r²SCAN run on orthorhombic Zn₂MoO₅ in Pnnm finished: volume of the conventional unit cell (Z = 4) = 470.4 Å³
GGA-PBEsol run on zinc-blende GaP finished: volume of the conventional unit cell (Z = 4) = 160.9 Å³
r²SCAN+rVV10 run on monoclinic Ni₂GeTe₅ in Pm finished: volume of the unit cell = 1157 Å³, number of formula units Z = 6
r²SCAN run on LuTlSe2 in R-3m finished: unit-cell volume (hexagonal axes, Z = 3) = 337.0 Å³
r²SCAN+D4 run on triclinic C₆H₄O₄S₂ in P1 finished: unit cell volume (16 atoms) = 193.1 Å³
GGA-PBEsol run on triclinic Nb₄N₄S₃O in P1 finished: volume of the conventional unit cell (Z = 1) = 159.9 Å³
vdW-DF2 run on hexagonal ordered InTe₀.₅Se₀.₅ in P6₃mc finished: unit cell volume = 302.4 Å³, number of atoms in the cell = 8, volume per atom = 37.80 Å³
r²SCAN+rVV10 run on orthorhombic CuRhTe in Pnma finished: unit-cell volume = 195.8 Å³, number of atoms in the cell = 12
HSE run on tetragonal ScTi₃P₂ in I4mm finished: volume of the conventional unit cell (Z = 2) = 185.3 Å³
r²SCAN+rVV10 run on Eu3Pt3Si2P in P-62m finished: unit-cell volume (Z = 1) = 188.7 Å³
r²SCAN+rVV10 run on orthorhombic Pb₂SnF₆ in Cmcm finished: volume of the unit cell = 633.2 Å³, number of formula units Z = 4
r²SCAN+rVV10 run on Rb2CdO2 in Pbcn finished: volume of the unit cell (20 atoms) = 414.4 Å³
r²SCAN+rVV10 run on monoclinic MgSn₂Cl₆ in C2/m finished: unit cell volume (18 atoms) = 477.9 Å³, volume per atom = 26.55 Å³
r²SCAN run on tetragonal MgRh₄Ir₄ in I4/mmm finished: cell volume V (Z = 2) = 256.1 Å³
PBE+D3 run on rhombohedral Zn₂SSe in R3m finished: cell volume V (hexagonal axes) = 257.9 Å³, number of formula units Z = 3
PET-OMat-S (machine-learned potential) run on orthorhombic AuIn₄ in Ccce finished: cell volume V = 521.0 Å³, number of atoms in the cell = 20
GGA-PBE run on K2As2SnS6 in P-3 finished: volume of the unit cell (11 atoms) = 297.3 Å³
DFT-LDA run on tetragonal CsPbBr₂Cl in P4/mmm finished: unit cell volume = 184.9 Å³, number of formula units Z = 1, volume per atom = 36.99 Å³
r²SCAN+rVV10 run on orthorhombic InSbO₃ in Pnma finished: unit cell volume = 1124 Å³, number of atoms in the cell = 80
r²SCAN+D3(BJ) run on rhombohedral CH₆F₆N₃As in R3̄m finished: unit-cell volume (hexagonal axes) = 959.7 Å³, number of atoms in the cell = 102, volume per atom = 9.409 Å³
PBEsol+D3 run on defect chalcopyrite ZnIn₂Se₄ finished: cell volume V = 354.7 Å³, number of formula units Z = 2
r²SCAN run on monoclinic Rb₂ReO₂F₄ in C2/m finished: unit cell volume (18 atoms) = 297.7 Å³
r²SCAN run on rhombohedral In₅N₂As₂Sb in R3m finished: unit cell volume (hexagonal axes, 30 atoms) = 721.9 Å³
r²SCAN+rVV10 run on orthorhombic RuV₂O₇ in Pnna finished: unit cell volume = 409.2 Å³, number of formula units Z = 4
SCAN run on monoclinic Hf₂TeSe in Pc finished: cell volume V = 168.1 Å³, number of formula units Z = 2, volume per atom = 21.01 Å³
r²SCAN run on Ba2Si2Te in I-42d finished: cell volume (40 atoms) = 1597 Å³
r²SCAN+rVV10 run on tetragonal Ta₄OsFe₃ in P4/mmm finished: unit cell volume (8 atoms) = 118.0 Å³, volume per atom = 14.75 Å³
r²SCAN run on tetragonal BeCdSn₂As₄ in I4̄2m finished: conventional cell volume = 400.3 Å³, number of formula units Z = 2, volume per atom = 25.02 Å³
GGA-PBEsol run on tetragonal MgBeZn₂O₄ in I4̄2m finished: unit cell volume = 165.9 Å³, number of atoms in the cell = 16, volume per atom = 10.37 Å³
GGA-PBEsol run on tetragonal Cu₂FeSnS₄ in P4̄2m finished: cell volume = 153.5 Å³, number of formula units Z = 1
GAM run on orthorhombic Zr₂Pd₄HgAu in Cmmm finished: unit cell volume (Z = 2) = 287.7 Å³, volume per atom = 17.98 Å³
GGA-PBE run on Cr2Rh4ZnGe in P4/mmm finished: unit cell volume = 110.2 Å³, number of formula units Z = 1